{"compound": "LaSn2", "space_group": "P-3m1", "method": "HSE06", "unit cell volume [Å³]": 90.46, "number of formula units Z": 1}
{"compound": "BaAg2VS4", "space_group": "No. 23", "method": "PET-OMat-S (machine-learned potential)", "cell volume V (Z = 2) [Å³]": 385.2}
{"compound": "BaAg2Si", "space_group": "No. 160", "method": "HISS", "cell volume V (hexagonal axes) [Å³]": 315.9, "number of formula units Z": 3, "volume per atom [Å³]": 26.33}
{"compound": "BeV2O4", "space_group": "No. 14", "method": "r2SCAN+U", "unit cell volume (Z = 4) [Å³]": 263.8}
{"compound": "MgCuPtZn3", "space_group": "No. 38", "method": "PBEsol", "unit cell volume [Å³]": 182.7, "number of atoms in the cell": 12}
{"compound": "D03-ordered Fe3Al", "method": "revPBE+D3", "unit-cell volume [Å³]": 182.2, "number of atoms in the cell": 16}
{"compound": "BiSbS3", "space_group": "No. 62", "method": "r2SCAN+D4", "volume of the conventional unit cell (20 atoms) [Å³]": 500.0}
{"compound": "GdAl2", "space_group": "No. 227", "method": "r2SCAN", "cell volume (24 atoms) [Å³]": 491.0}
{"compound": "TlO3Cl", "space_group": "No. 160", "method": "PBEsol", "volume of the unit cell (hexagonal axes) [Å³]": 256.9, "number of atoms in the cell": 15, "volume per atom [Å³]": 17.13}
{"compound": "TaTi3Si2Ge2", "space_group": "No. 47", "method": "WC", "cell volume V [Å³]": 122.9, "number of atoms in the cell": 8}
{"compound": "CuTeBr", "space_group": "Fddd", "method": "PBE+D3(BJ)", "cell volume (96 atoms) [Å³]": 2518}
{"compound": "KMnMoCl6", "space_group": "No. 26", "method": "r2SCAN+U+rVV10", "cell volume [Å³]": 497.5, "number of formula units Z": 2}
{"compound": "PbCdTe2", "space_group": "R-3m", "method": "PET-MAD-S 1.6 (machine-learned potential)", "volume of the conventional unit cell (hexagonal axes, Z = 3) [Å³]": 377.4}
{"compound": "AgCrHfS4", "space_group": "No. 74", "method": "r2SCAN", "cell volume (Z = 4) [Å³]": 570.9}
{"compound": "Ir2Si", "space_group": "No. 225", "method": "PBE", "cell volume V [Å³]": 180.2, "number of formula units Z": 4, "volume per atom [Å³]": 15.02}
{"compound": "ZrNiSi2", "space_group": "No. 129", "method": "LDA", "unit cell volume [Å³]": 116.9, "number of atoms in the cell": 8}
{"compound": "In3Ga2AsSb4", "space_group": "No. 160", "method": "PBE", "unit cell volume (hexagonal axes) [Å³]": 975.7, "number of formula units Z": 3}
{"compound": "Li2AgHF2", "space_group": "P-3m1", "method": "PET-MAD-S 1.6 (machine-learned potential)", "volume of the unit cell (6 atoms) [Å³]": 60.44}
{"compound": "Sr4S2BrCl3", "space_group": "No. 8", "method": "r2SCAN", "conventional cell volume [Å³]": 619.8, "number of formula units Z": 2}
{"compound": "LaWSbO6", "space_group": "No. 14", "method": "r2SCAN", "conventional cell volume (36 atoms) [Å³]": 542.9}
{"compound": "Ag2PO4", "space_group": "No. 139", "method": "r2SCAN", "volume of the unit cell [Å³]": 479.1, "number of formula units Z": 4}
{"compound": "Rb2Ag2SnTe4", "space_group": "Ibam", "method": "r2SCAN+rVV10", "unit-cell volume (36 atoms) [Å³]": 1243}
{"compound": "Hf7Sn8OsF48", "space_group": "No. 139", "method": "r2SCAN0", "unit cell volume (Z = 2) [Å³]": 2669, "volume per atom [Å³]": 20.85}
{"compound": "Sn2S3", "space_group": "No. 11", "method": "r2SCAN+rVV10", "unit-cell volume (Z = 2) [Å³]": 242.0}
{"compound": "AgAu2Pt", "space_group": "F-43m", "method": "PET-MAD-S 1.6 (machine-learned potential)", "unit cell volume (16 atoms) [Å³]": 274.8, "volume per atom [Å³]": 17.17}
{"compound": "LiFeSnO4", "space_group": "No. 36", "method": "r2SCAN+U", "unit cell volume (56 atoms) [Å³]": 616.0, "volume per atom [Å³]": 11.00}
{"compound": "Pb2C", "space_group": "No. 225", "method": "PBEsol", "volume of the unit cell [Å³]": 271.5, "number of formula units Z": 4}
{"compound": "Na2CdSe2", "space_group": "No. 72", "method": "r2SCAN+rVV10", "volume of the unit cell (Z = 4) [Å³]": 512.8, "volume per atom [Å³]": 25.64}
{"compound": "L12 TiAl3", "method": "PBEsol", "unit-cell volume (4 atoms) [Å³]": 61.59}
{"compound": "BaPb3S4", "space_group": "Cmmm", "method": "AM05", "cell volume (Z = 2) [Å³]": 446.5}
{"compound": "SrCaSn4O10", "space_group": "P1", "method": "r2SCAN", "unit cell volume (16 atoms) [Å³]": 216.7, "volume per atom [Å³]": 13.55}
{"compound": "CsCuTeS7", "space_group": "No. 4", "method": "r2SCAN+rVV10", "conventional cell volume [Å³]": 1133, "number of atoms in the cell": 40}